Calculated properties

Crystal & Symmetry & Method & Result \\
\hline
YRh2GaSi & P4/nmm & r2SCAN meta-GGA & elastic stiffness C11 195 GPa; elastic stiffness C12 137 GPa; elastic stiffness C13 135 GPa; elastic stiffness C33 195 GPa; elastic stiffness C44 51.4 GPa; elastic stiffness C66 71.6 GPa \\
orthorhombic NiPS & Pbcn & r2SCAN+rVV10 & elastic stiffness C44 118 GPa; elastic stiffness C55 15.9 GPa; elastic stiffness C66 23.0 GPa \\
Mg6AuBi2 & P-62m & r2SCAN meta-GGA & elastic stiffness C11 81.1 GPa; elastic stiffness C12 34.5 GPa; elastic stiffness C13 33.3 GPa; elastic stiffness C33 73.8 GPa; elastic stiffness C44 17.3 GPa \\
monoclinic strontium cobalt tungstate & - & r2SCAN+U & elastic stiffness C46 -0.7 GPa \\